When intermetallic LiCo₃Rh₄ (P4/mmm, no. 123) is calculated with DFT-r2SCAN, the volume of the conventional unit cell (8 atoms) is 102.1 Å³ and the volume per atom is 12.76 Å³.
When NbVO5 (P4/nmm) is calculated with DFT-PBEsol, the volume of the unit cell is 186.1 Å³ and the number of formula units Z is 2.
We ran DFT-r2SCAN on the thulium iron silicide TmFe₂Si₂ (I4/mmm, no. 139) and found that its unit-cell volume (10 atoms) is 151.6 Å³.
When Mn2Rh4AlSb (P4/mmm) is calculated with DFT-r2SCAN, the unit cell volume (Z = 1) is 115.9 Å³.
When Sr₂CdO₂I₂ (C2/m, no. 12) is calculated with DFT-PBEsol, the unit cell volume is 353.2 Å³, the number of formula units Z is 2 and the volume per atom is 25.23 Å³.
When Ni2V4O9 (Cc) is calculated with DFT-r2SCAN, the unit cell volume is 582.0 Å³, the number of atoms in the cell is 60 and the volume per atom is 9.700 Å³.
When IrO₂F₂ (P2₁/c, no. 14) is calculated with r²SCAN+rVV10, the unit cell volume is 115.0 Å³ and the number of formula units Z is 2.
We ran BEEF-vdW on MnOBr (Pmmn, no. 59) and found that its unit-cell volume is 117.1 Å³ and its number of formula units Z is 2.
When the cobalt gold copper antimonide Co₂Au₂CuSb (P6̄m2, no. 187) is calculated with SevenNet-l3i5 (machine-learned potential), the conventional cell volume is 92.47 Å³ and the number of atoms in the cell is 6.
When the titanium molybdenum sulfide TiMoS₄ (P1̄, no. 2) is calculated with vdW-DF, the unit cell volume is 122.5 Å³ and the number of formula units Z is 1.
When intermetallic Sc₃Ni₆ZnIn₂ (Immm, no. 71) is calculated with HISS, the unit cell volume (Z = 2) is 348.4 Å³.
We ran DFT-PBEsol on In₂AlP₂As (P3m1, no. 156) and found that its conventional cell volume (12 atoms) is 294.2 Å³.
When Cs₂Pb₂BrCl₅ (I4/mmm, no. 139) is calculated with SevenNet-0 (machine-learned potential), the conventional cell volume is 774.4 Å³, the number of atoms in the cell is 20 and the volume per atom is 38.72 Å³.
When the yttrium nickel silicide YNiSi (P6̄m2, no. 187) is calculated with DFT-r2SCAN, the unit cell volume (Z = 1) is 54.57 Å³.
When CdHgZn₄Se₂Te₄ (P2, no. 3) is calculated with optB88-vdW, the unit-cell volume is 326.8 Å³ and the number of formula units Z is 1.
When CdCl2-type CdBr₂ (R3̄m, no. 166) is calculated with vdW-DF, the volume of the conventional unit cell (hexagonal axes) is 279.3 Å³, the number of formula units Z is 3 and the volume per atom is 31.03 Å³.
When AcBiO2Se (Cm) is calculated with DFT-r2SCAN, the volume of the unit cell is 214.9 Å³ and the number of atoms in the cell is 10.
When In2Ga3Al2Sb7 (R3m) is calculated with PET-OMat-S (machine-learned potential), the unit cell volume (hexagonal axes) is 1341 Å³ and the number of atoms in the cell is 42.
When Mg7Zn (I4/mmm) is calculated with DFT-r2SCAN, the unit cell volume (16 atoms) is 340.3 Å³.
We ran Stillinger-Weber (force field) on Zn2SSe (R3m) and found that its unit cell volume (hexagonal axes, 12 atoms) is 257.1 Å³ and its volume per atom is 21.43 Å³.
We ran SevenNet-l3i5 (machine-learned potential) on CaPt₂SiGe (I4mm, no. 107) and found that its conventional cell volume is 185.4 Å³ and its number of atoms in the cell is 10.
We ran SevenNet-0 (machine-learned potential) on intermetallic VFe₂ (I4/mmm, no. 139) and found that its unit cell volume is 68.45 Å³ and its number of formula units Z is 2.
We ran DFT (LDA) on Ge₃C (P3̄m1, no. 164) and found that its volume of the unit cell is 138.1 Å³ and its number of formula units Z is 2.
When the indium gallium aluminum antimonide In₂Ga₂Al₃Sb₇ (I4̄m2, no. 119) is calculated with DFT-PBEsol, the conventional cell volume is 855.0 Å³ and the number of formula units Z is 2.